Simulation summary

Crystal & Method & Conventional cell volume (hexagonal axes) [Å³] & Number of atoms in the cell & Volume per atom [Å³] \\
\hline
3R-MoSe₂ & rVV10 & 191.6 & 9 & 21.29 \\